DFT results

crystal & space group & functional & ΔE$_{f}$ [eV atom⁻¹] \\
\hline
Ca$_{2}$RhPt$_{3}$Sb$_{4}$ & P$\bar{4}$m2, No. 115 & DFT (r2SCAN) & -0.8 \\
MgTiIrRh & F$\bar{4}$3m, No. 216 & hybrid DFT (HSE06) & -1.0 \\